Computed values

With DFT-LDA, we obtain for Ge(Sn) in AgCu₂Sn [P-6m2] (1 in 8) a D(E) averaged from about 0.4 eV below to about 0.4 eV above EF of 0.415 states/eV per atom.
Calculations on CsPaSe₃ [Pm-3m] with r2SCAN meta-GGA yield an ε∞ (r2SCAN) of 8.94.
Calculations on Ba₂SrF₆ [P-62m] with HSE06 hybrid DFT yield a computed minimum direct band gap of 8.35 eV.
Calculations on SrEuO₂ [R-3m] with r2SCAN meta-GGA (remark: the magnetic order is undecided) yield a magnetic moment of 1.75 μB per atom.